DFT results

* NiS2O7(001) (P21), on: cation: r2SCAN+U E_ads(H2O) on a metal or metalloid ion -1.12 eV, E_ads(NH3) on a metal or metalloid ion -1.59 eV, cation-site adsorption energy of H2O relative to that of NH3 0.47 eV